1. (010)-oriented Fe3Al2Si3 surface (#2), no spin: r²SCAN E_surf 2.00 J m-2